AuAlWO6 in #12 was studied in r2SCAN, where its magnetic moment equals 0.00 μB/formula unit.
Hf4Zr6Rh9AuSn2Bi8 in #81 was studied in r2SCAN, where its magnetic moment equals 0.00 μB/formula unit.
ScZr11N16 in #8 was studied in r2SCAN, where its magnetic moment equals 0.00 μB/formula unit.
WO3 in #183 was studied in r²SCAN+U, where its magnetic moment equals 0.00 μB/formula unit.
MnPd2Ga in #225 was studied in OFR2 (remark: another spin order may be lower), where its magnetic moment equals 4.14 μB/formula unit.
Within LAK, L21 Co2MnGa is found to have a magnetic moment of 5.27 μB/formula unit.
Within r2SCAN, spinel Cu2GeO4 in I41/amd is found to have a magnetic moment of 0.00 μB/formula unit.
BiVTeO6 in #18 was studied in r2SCAN, where its magnetic moment equals 0.00 μB/formula unit.
PdTeSe in #156 was studied in r²SCAN+rVV10, where its magnetic moment equals 0.00 μB/formula unit.
Within HSE06+D3, AgAlSnSe4 in #82 is found to have a magnetic moment of 0.00 μB/formula unit.
MgTiNi2H6 in #38 was studied in r2SCAN (remark: the magnetic order is undecided), where its magnetic moment equals 0.67 μB/formula unit.
NiMn2GeO6 in #146 was studied in r²SCAN+U, where its magnetic moment equals 6.0 μB/formula unit.